{"formula": "YAgCl4", "sg": "P2/m", "xc": "r2SCAN+rVV10", "unit cell volume (Z = 1) [Å³]": 158.3}
{"formula": "Rb2LiInI6", "sg": "R-3", "xc": "r2SCAN+rVV10", "volume of the conventional unit cell (hexagonal axes, Z = 3) [Å³]": 1175, "volume per atom [Å³]": 39.16}